Computed values

r²SCAN gives Mn3FeNi4 (P4/mmm) a unit-cell volume (Z = 1) of 97.30 Å³ and a volume per atom of 12.16 Å³.
PET-OMat-S (machine-learned potential) gives Sc4Ti2N (#139) a unit cell volume of 287.5 Å³ and a number of atoms in the cell of 14.
r²SCAN predicts that LiPt (#187) has a cell volume of 27.20 Å³ and a number of atoms in the cell of 2.
r²SCAN gives NiAs-type TiAs (P63/mmc) a volume of the unit cell (4 atoms) of 70.76 Å³.
r²SCAN gives Li2PdSb (#216) a cell volume V of 255.5 Å³, a number of formula units Z of 4 and a volume per atom of 15.97 Å³.
PBEsol gives ErPt2 (Fd-3m) a unit cell volume of 431.3 Å³ and a number of formula units Z of 8.
MS0 predicts that W3TiC2Si2 (#156) has a unit cell volume (8 atoms) of 101.8 Å³ and a volume per atom of 12.73 Å³.
r²SCAN gives Ti2V2Co (#139) a unit cell volume of 139.1 Å³, a number of formula units Z of 2 and a volume per atom of 13.91 Å³.
r²SCAN gives W2IrPt (#25) a volume of the conventional unit cell of 60.13 Å³ and a number of formula units Z of 1.
WC predicts that SrBiAsS6 (P312) has a cell volume (9 atoms) of 230.4 Å³.
PBEsol predicts that TiFeP (#189) has a unit-cell volume of 107.6 Å³ and a number of atoms in the cell of 9.
r²SCAN predicts that MnMoN2 (#57) has a volume of the conventional unit cell of 160.8 Å³ and a number of formula units Z of 4.
PBEsol predicts that InGa6As5Sb2 (#44) has a unit cell volume (28 atoms) of 701.8 Å³.
r²SCAN predicts that Ba2MoTcO6 (#225) has a unit cell volume (40 atoms) of 527.2 Å³.
r²SCAN gives ThPt5Al (#123) a unit cell volume (Z = 1) of 123.7 Å³ and a volume per atom of 17.67 Å³.
PBE gives In2GaAl3P6 (#157) a conventional cell volume of 270.6 Å³, a number of atoms in the cell of 12 and a volume per atom of 22.55 Å³.